First-principles data

Task: estimate the hybrid DFT (HSE06) result for trigonal C₂SiZr [P3m1, No. 156] (at 2.5 GPa).
Answer: calculated smallest direct gap 1.439 eV

Task: estimate the r²SCAN+rVV10 result for tetragonal GaNaTe₂ [I4/mcm, No. 140].
Answer: Na-projected ⟨ωph⟩ 98 cm^-1, Ga-projected ⟨ωph⟩ 160 cm^-1 and Te-projected ⟨ωph⟩ 96 cm^-1

Q: What does DFT-PBEsol give for As substituting for Si (site 7 of 7) in monoclinic GeSi₁₃ [Cm, No. 8] (1 out of 65)?
A: The substitutional energy is 0.38 eV.

Task: estimate the DFT (r2SCAN) result for tetragonal NbRu₂Zn [P4/mmm, No. 123] (remark: metallic, and in good metals electrons carry most of the heat).
Answer: B/G 2.34, speed of longitudinal sound waves 5.94 km/s, shear sound velocity 3.10 km/s, Debye-averaged speed of sound 3.47 km/s, Debye temperature TD 423 K and κ_min 1.1 W/(m·K)

Task: estimate the r²SCAN+rVV10 result for orthorhombic Ba₂GeSe₅Sn [Cmc2₁, No. 36].
Answer: shear modulus G 17.3 GPa, modulus of elasticity in tension 44.8 GPa, ν 0.30, mass per unit volume 5.37 g/cm^3, hydrostatic bulk modulus 34.7 GPa and universal elastic anisotropy index 1.4

Q: What does DFT-PBEsol give for tetragonal Al₃As₂P [I4/mmm, No. 139]?
A: The mean atomic volume is 17.4 Å³ per atom.

Task: estimate the DFT (r2SCAN) result for tetragonal Au₈Zn [I4/mmm, No. 139].
Answer: density of states at the Fermi level with spin-orbit coupling 0.33 per eV per atom

Q: What does DFT-PBEsol give for tetragonal ordered Ga₀.₅Al₀.₅P [P4̄m2, No. 115] (at 3 GPa)?
A: The mean atomic volume is 19.6 Å³ per atom.

Q: What does DFT (r2SCAN) give for Ru-99 Moessbauer spectrometry of tetragonal MgRu₄Sc₅ [P4/mmm, No. 123]?
A: The site-averaged isomer shift δIS (rel. to Ru metal) is -0.09 mm/s.

Task: estimate the DFT (r2SCAN) result for hexagonal Co₃Ga [P6₃/mmc, No. 194].
Answer: enthalpy of formation -0.01 eV atom⁻¹

Q: What does r²SCAN + SOC give for C5H13KN2O9P2 [P-1]?
A: The valence-band spin splitting is 0.00 meV, the valence-band spin-splitting strength αv is 0.00 eV Å, the spin splitting ΔCB is 0.00 meV and the coefficient α of the linear-in-k spin splitting in the conduction band is 0.00 eV Å.

Q: What does r²SCAN, with independent particles give for Sc6In2O [Fm-3m]?
A: The imaginary part of the film's refractive index at 365 nm is 1.80 and the n (film, λ = 365 nm) is 2.08.